formula	space group	system	method	cubic anharmonic force as a percentage of the harmonic force at classical thermal displacements	100 × τ_4ph⁻¹/τ_total⁻¹ for heat-carrying modes	percentage contribution of tunneling to thermal conductivity
PtN2	Pa-3	at 600 K	DFT (r2SCAN)	11	5	0.00